Computed values

Ba7Ti2Nb4O21 [R-3m]
functional: DFT-HSE06
computed smallest direct band-gap energy Eg,dir: 4.03 eV
computed band gap with SOC: 4.01 eV

orthorhombic BaCa2RhO5 [Immm, orthorhombic]
functional: DFT-r2SCAN
computed smallest direct band-gap energy Eg,dir: 0.28 eV

NH4Zn(NH3)PO4 [P21/c]
functional: DFT-HSE06
computed smallest direct band-gap energy Eg,dir: 6.18 eV
computed band gap with SOC: 6.18 eV

tetragonal KGa3 [I-4m2, tetragonal]
functional: DFT-HSE06
computed smallest direct band-gap energy Eg,dir: 0.68 eV
computed band gap with SOC: 0.53 eV

Cs3AlGe2O7 [C2/c]
functional: DFT-HSE06
computed smallest direct band-gap energy Eg,dir: 5.31 eV
computed band gap with SOC: 5.30 eV

orthorhombic CaCuScTeSe2 [Cmcm, orthorhombic]
functional: DFT-HSE06
computed smallest direct band-gap energy Eg,dir: 1.07 eV
computed band gap with SOC: 0.94 eV
computed direct band gap with SOC: 0.97 eV

rhombohedral SrCaU2O8 [R-3m, rhombohedral]
functional: DFT-HSE06
computed smallest direct band-gap energy Eg,dir: 4.01 eV
computed band gap with SOC: 3.49 eV
computed direct band gap with SOC: 3.77 eV

orthorhombic Pt2TiO6 [Pnn2, orthorhombic]
functional: DFT-HSE06
computed smallest direct band-gap energy Eg,dir: 2.07 eV

monoclinic LaAl3O6 [C2/c, monoclinic]
functional: GW (G₀W₀@r²SCAN)
computed smallest direct band-gap energy Eg,dir: 6.97 eV
QP renormalization factor Z_VBM: 0.78
QP weight at the CBM: 0.85
computed band gap with SOC: 6.88 eV
computed direct band gap with SOC: 6.97 eV

tetragonal Cs2SbCl6 [I41/amd, tetragonal]
functional: HSEsol
computed smallest direct band-gap energy Eg,dir: 0.93 eV
computed band gap with SOC: 0.88 eV
density: 3.49 g/cm³
formation energy with respect to competing phases: -11 meV atom⁻¹

Mg2CrBr6 [C2/m]
functional: r²SCAN+U+rVV10
computed smallest direct band-gap energy Eg,dir: 1.03 eV

orthorhombic SmSeCl [Pmmn, orthorhombic]
functional: DFT-HSE06
remark: 4f levels left out
computed smallest direct band-gap energy Eg,dir: 3.22 eV

tetragonal Pb2SnO4 (lead-tin yellow type I) [P42/mbc, tetragonal]
functional: DFT-HSE06
computed smallest direct band-gap energy Eg,dir: 3.32 eV
computed band gap with SOC: 3.12 eV
density: 8.01 g/cm³
formation energy with respect to competing phases: -18 meV atom⁻¹

stannite copper zinc silicon sulfide
functional: DFT-HSE06
computed smallest direct band-gap energy Eg,dir: 2.55 eV
computed band gap with SOC: 2.53 eV
measured: Cu2ZnSiS4 (orthorhombic, wurtzite-derived, Pmn21): band gap = 2.94 eV; Cu2ZnSiS4 (wurtz-stannite, Pmn21): smallest direct gap = 3.39 eV (single crystal, E perpendicular to c, extrapolated to 0 K, piezoreflectance)

rhombohedral Fr4CdNi3F12 [R-3m, rhombohedral]
functional: DFT-HSE06
computed smallest direct band-gap energy Eg,dir: 5.54 eV
computed band gap with SOC: 5.51 eV

Tl3Ac2BiS6 [C2/m]
functional: DFT-HSE06
computed smallest direct band-gap energy Eg,dir: 2.46 eV
computed band gap with SOC: 1.55 eV
computed direct band gap with SOC: 2.00 eV

monoclinic Tl3UBr2Cl6 [C2/m, monoclinic]
functional: DFT-HSE06
computed smallest direct band-gap energy Eg,dir: 1.52 eV

triclinic C12H20N6O2 [P-1, triclinic]
functional: DFT-HSE06
computed smallest direct band-gap energy Eg,dir: 5.64 eV
computed band gap with SOC: 5.59 eV

CaSiO3 [C2/c]
functional: DFT-HSE06
computed smallest direct band-gap energy Eg,dir: 6.59 eV

tetragonal LaGd(PO4)2 [I-4m2, tetragonal]
functional: DFT-HSE06
computed smallest direct band-gap energy Eg,dir: 7.40 eV

C10H8Dy2N4O14S [C2/c]
functional: DFT-HSE06
remark: 4f levels left out
computed smallest direct band-gap energy Eg,dir: 4.52 eV

AgAuF3 [Pmmn]
functional: DFT-HSE06
computed smallest direct band-gap energy Eg,dir: 2.08 eV

triclinic C30H39N3O7 [P1, triclinic]
functional: DFT-HSE06
computed smallest direct band-gap energy Eg,dir: 5.44 eV
computed band gap with SOC: 5.40 eV

rhombohedral Mn3PtS8 [R-3m, rhombohedral]
functional: r²SCAN+rVV10
computed smallest direct band-gap energy Eg,dir: 0.88 eV
computed band gap with SOC: 0.70 eV

monoclinic C5H13ClN2O2 [P21, monoclinic]
functional: DFT-HSE06
computed smallest direct band-gap energy Eg,dir: 6.68 eV
computed band gap with SOC: 6.67 eV

monoclinic MnSb2N4H8S4 [C2/c, monoclinic]
functional: DFT-HSE06
computed smallest direct band-gap energy Eg,dir: 1.99 eV
computed band gap with SOC: 1.96 eV

Cs2GaH3P4O14 [P21/c]
functional: DFT-HSE06
computed smallest direct band-gap energy Eg,dir: 7.09 eV
computed band gap with SOC: 7.09 eV

hexagonal yttrium orthoaluminate [P63/mmc, hexagonal], structure relaxed at the r²SCAN level
functional: r²SCAN0
computed smallest direct band-gap energy Eg,dir: 6.86 eV

BiTiWO6 [C2]
functional: DFT-HSE06
computed smallest direct band-gap energy Eg,dir: 0.95 eV

NaNd2OsO6 [P21/c]
functional: DFT-HSE06
remark: 4f levels left out
computed smallest direct band-gap energy Eg,dir: 2.73 eV

orthorhombic SrAlF5 (strontium aluminum fluoride) [P212121, orthorhombic]
functional: DFT-HSE06
computed smallest direct band-gap energy Eg,dir: 9.82 eV
computed band gap with SOC: 9.82 eV

monoclinic SrMgSn2Cl8 [P2/m, monoclinic]
functional: DFT-HSE06
computed smallest direct band-gap energy Eg,dir: 3.81 eV
computed band gap with SOC: 3.73 eV
computed direct band gap with SOC: 3.73 eV